First-principles data

r2SCAN shifted to the HSE06 gap + spin-orbit coupling run on Li2Ba6Pb3(P4O13)2(P2O7)2 (P-1, triclinic) finished: onset of direct absorption at 1 per μm = 5.09 eV, calculated onset above band gap = 0.07 eV, onset of direct absorption at 10 per μm = 5.50 eV, direct absorption at 589 nm = 0.00 per μm, efficiency of an ideal solar cell 0.5 μm thick by direct absorption = 0.0 %
r²SCAN run on Ti2Ru3Sn (P4/mmm, tetragonal) finished: states at the Fermi level = 0.21 per eV per atom
PBEsol+SOC run on KAgSnCl6 (P312, trigonal) (remark: doubtful) finished: hole mass (harmonic mean over directions) = 3.488 m_e
GGA-PBEsol run on BaPt2Zn2 (I4/mmm, tetragonal), +1.12% shear deformation between [100] and [001] finished: density of states within about 0.2 eV of the Fermi level = 0.379 states/eV per atom, energy relative to the unstrained cell = 0.289 meV/atom, shear stress = 0.400 GPa
r²SCAN run on CuIn2PS2 (I-4m2), (100) surface, ending in CuIn2PS2 over CuIn2PS2 finished: calculated gap at face = 0.00 eV
r²SCAN run on BaV2TeO8 (C2/m, monoclinic) finished: energy above hull = 63 meV/atom, cohesive energy = 5.37 eV/atom, density = 4.14 g/cm³, formation energy with spin-orbit coupling = -2.335 eV/atom
r²SCAN run on LaGdO2Cl2 (P4mm) finished: electrons per atom (filled shells, La 5d) = 1.2, band centre from the valence band top (filled shells, La 5d) = -2.04 eV, electrons per atom (filled shells, La 4f) = 0.2, band centre from the valence band top (filled shells, La 4f) = -1.06 eV, electrons per atom (filled shells, Gd 5d) = 1.2, band centre from the valence band top (filled shells, Gd 5d) = -1.95 eV
r²SCAN run on SrEr2O4 (Pnma, orthorhombic) finished: hole mass (along c) = 1.8 m_e, hole mass (along b) = 3.1 m_e, hole mass (along a) = 3.8 m_e
HSE run on LaCuO3 (R-3c) finished: electronic permittivity = 10.3, refractive index = 3.20, birefringence = 0.090, reflectance below the gap = 0.275, electronic polarisability = 10.4 Å³ per formula unit
r2SCAN shifted to the HSE06 gap run on SrAgO2 (C2/m, monoclinic) finished: calculated onset above band gap = 0.10 eV, onset of direct absorption at 10 per μm = 1.70 eV, efficiency of an ideal solar cell 0.5 μm thick by direct absorption = 27.6 %
vdW-DF2 run on Al3NPAs (P3m1, trigonal) finished: formation energy = -0.70 eV/atom
r²SCAN run on Y12MgCu6 (Im-3, cubic) (remark: metallic, and in good metals electrons carry most of the heat) finished: bulk over shear modulus = 1.89, longitudinal sound speed = 4.32 km/s, transverse sound speed = 2.40 km/s, mean sound speed = 2.68 km/s, Debye temperature = 270 K, minimum lattice thermal conductivity = 0.58 W/(m K)
r²SCAN run on CaSc4Al5 (P4/mmm, tetragonal) finished: bulk modulus = 69 GPa
r²SCAN run on Hf0.125Zr0.875SiO4 (I41/amd), random alloy finished: mixing energy = 0.1 meV/atom, interaction parameter = 0.004 eV per shared site, density = 4.92 g/cm³, volume above Vegard's law = 0.0 %
r²SCAN run on ScCo6As4 (P-6m2, hexagonal) finished: bulk modulus = 162 GPa
r2SCANh run on B2 BaTe, P = 1.5 GPa finished: calculated band gap = 1.56 eV